DFT results

monoclinic HfO₂, complex of sulfur incorporated on the oxygen sublattice and a copper interstitial / r²SCAN (remark: S_O–Cu_i(+6) may not be converged; a level of S_O–Cu_i may be missing) / metastable transition level above valence band (+6/+5) 0.37 eV
ordered Hf₀.₅Zr₀.₅O₂ (Pc, no. 7), complex of aluminum incorporated on the hafnium sublattice and gallium incorporated on the hafnium sublattice, an ordered alloy / r²SCAN / metastable transition level above valence band (-1/-2) 0.69 eV / metastable transition level above valence band (-2/-3) 4.76 eV